{"formula": "orthorhombic AlCdZn2Pt4", "sg": "Amm2", "xc": "HSE", "E_mix (ref. Pt4Zn3Al and Pt4Cd3Al, both I4/mmm) [meV per atom]": 38.25}